{"formula": "diopside (calcium magnesium metasilicate)", "sg": "C2/c", "case": "(110) surface plane, terminated by O (out of SiO₂), with SiO (out of SiO₂) and O beneath, from the bulk band edges", "xc": "DFT-r2SCAN", "E_vac − E_VBM [eV]": 8.6}
{"formula": "ScCdNi4", "sg": "F-43m", "case": "+2% uniaxial strain along [001]", "xc": "DFT-HSE06", "calculated Eg [eV]": 0.0}
{"formula": "LiAgSn₂Se₄", "sg": "Fmm2", "xc": "DFT-HSE06", "bandgap calculated with spin–orbit coupling (SOC) [eV]": 0.00}
{"formula": "Co₃Al₄(0001) slab", "sg": "R3̄m", "case": "slab thickness = 12.8 Å", "xc": "DFT (LDA)", "average DOS within approximately ±0.2 eV of the Fermi level [states/eV per atom]": 0.663}
{"formula": "LaMgNi₂P₂", "sg": "P3̄m1", "xc": "DFT-r2SCAN", "shortest Ni–P bond length [angstrom]": 2.31, "shortest Mg–Ni bond length [angstrom]": 2.59, "shortest La–P bond length [angstrom]": 3.05}
{"formula": "C₂H₄Li₂N₂O₆S", "sg": "P2₁/c", "xc": "r²SCAN + SOC", "energy separation of the spin-split valence bands [meV]": 0.00, "α (VB spin splitting) [eV Å]": 0.00, "conduction-band spin splitting [meV]": 0.00, "CB spin-splitting coefficient α [eV Å]": 0.00}
{"formula": "P63/mmc Cr2AlC(10-10) on R-3m NaScO2(0001)", "xc": "r²SCAN+rVV10", "remark": "this method failed a lab check: work of separation", "work of separation per unit area [J m-2]": 0.597}
{"formula": "silver gallium telluride", "sg": "P4̄m2", "case": "conduction-band electrons", "xc": "HSE06 + SOC", "peak τ-scaled power factor σS²/τ at 300 K under the constraint abs(S) ≥ 100 μV K⁻¹ [×10¹⁰ W/(m K² s)]": 1.4, "peak τ-scaled power factor σS²/τ at 600 K under the constraint abs(S) ≥ 100 μV K⁻¹ [×10¹⁰ W/(m K² s)]": 13, "peak τ-scaled power factor σS²/τ at 900 K under the constraint abs(S) ≥ 100 μV K⁻¹ [×10¹⁰ W/(m K² s)]": 27}